First-principles data

Compound & Space group & Case & Functional & N(E) within ~0.2 eV of EF [states/eV per atom] \\
\hline
Sc2RuPd & P4/mmm & on the lattice of Sc2RuNi & DFT (PBEsol) & 0.312 \\